compound & space group & theory & result \\
\hline
Sn5Ge4Si7 & Pm & DFT (PBEsol) & conventional cell volume (16 atoms) 397.1 Å³ \\
gallium monoarsenide & P6$_{3}$/mmc, No. 194 & DFT (PBEsol) & unit cell volume (Z = 2) 75.46 Å³ \\
Ga8O5(BO4)(BO3)3 & Cm & r2SCAN meta-GGA & volume of the unit cell (Z = 2) 678.0 Å³ \\
MoSi2-type AlAu$_{2}$ & - & HSE06 hybrid DFT & unit cell volume 98.23 Å³; number of formula units Z 2 \\
TaTiBaNaO$_{6}$ & F-43m, No. 216 & HSE06 hybrid DFT & unit-cell volume 495.6 Å³; number of atoms in the cell 40 \\
ordered Ga$_{0.5}$Al$_{0.5}$As$_{0.5}$Sb$_{0.5}$ & Pm, No. 6 & PET-OMat-S+D3(BJ) (machine-learned potential) & unit cell volume (8 atoms) 207.1 Å³ \\
nickel monoboride & P6$_{3}$/mmc, No. 194 & r2SCAN meta-GGA & cell volume V 33.60 Å³; number of formula units Z 2 \\
ordered Sn$_{0.875}$Ge$_{0.125}$ & P-43m, No. 215 & GFN1-xTB (tight binding) & conventional cell volume 261.3 Å³; number of atoms in the cell 8 \\
Ga6P3AsSb2 & P3m1 & DFT (PBEsol) & unit cell volume 279.1 Å³; number of formula units Z 1 \\
Sn$_{7}$C & P-43m, No. 215 & PBE+D3(BJ) & volume of the unit cell 241.7 Å³; number of atoms in the cell 8 \\
Zn$_{2}$Ag$_{2}$LaSr$_{3}$ & Cm, No. 8 & BEEF-vdW & unit-cell volume (16 atoms) 507.2 Å³ \\
GeBi$_{2}$Te$_{4}$ & R3m, No. 160 & optB88-vdW & unit cell volume (hexagonal axes, Z = 3) 730.0 Å³; volume per atom 34.76 Å³ \\